Task: estimate the PET-OMAD-S (machine-learned potential) result for CdCu2Zn4 (space group I4/mmm).
Answer: formation enthalpy -0.01 eV/atom

Task: estimate the LDA result for In4SSeTe4 (space group Cm, #8) (remark: doubtful: it includes the strain energy of another functional's geometry).
Answer: formation enthalpy -0.34 eV/atom

Task: estimate the r²SCAN+rVV10 result for C14H20AuNS (space group P-1, #2).
Answer: formation enthalpy -0.06 eV/atom

Task: estimate the revTPSS result for WAl4 (space group Cm).
Answer: formation enthalpy -0.13 eV/atom

Task: estimate the r²SCAN result for Co2RhIr (space group I-4m2, #119).
Answer: formation enthalpy 0.06 eV/atom

Task: estimate the r²SCAN+D4 result for VO2F·H2O (space group P1, #1).
Answer: formation enthalpy -1.98 eV/atom

Q: What does r²SCAN+rVV10 give for ZnRe2O8·4H2O (space group P-1, #2)?
A: The formation enthalpy is -1.40 eV/atom.

Q: What does rev-vdW-DF2 give for VNbSe2Te2 (space group P-6m2, #187)?
A: The formation enthalpy is -0.58 eV/atom.

Task: estimate the PBEsol+D3(BJ) result for RbAu3Te2 (space group P-3m1) (remark: doubtful: it relaxed to a cell whose proportions differ from the given one's by over 8%).
Answer: formation enthalpy -0.19 eV/atom

Q: What does r²SCAN+SOC give for SnSi2 (space group Imma, #74) (remark: doubtful: it includes the strain energy of another functional's geometry)?
A: The formation enthalpy is 0.45 eV/atom.

Task: estimate the r²SCAN result for AgBiO2 (space group C2/m, #12).
Answer: formation enthalpy -0.81 eV/atom

Q: What does r²SCAN give for BaHg(SeO4)2 (space group R-3)?
A: The formation enthalpy is -1.21 eV/atom.

Task: estimate the r²SCAN+rVV10 result for C10H18N8O14U (space group P-1, #2).
Answer: formation enthalpy -0.47 eV/atom

Q: What does r²SCAN give for Rb2CuVO4 (space group C2/c, #15)?
A: The formation enthalpy is -2.01 eV/atom.

Q: What does MS-B86bl give for Ir6CdAl5 (space group Cmmm, #65) (remark: doubtful: it includes the strain energy of another functional's geometry)?
A: The formation enthalpy is -0.75 eV/atom.

Q: What does r²SCAN give for Sc4InSnN2 (space group P-6m2, #187)?
A: The formation enthalpy is -1.37 eV/atom.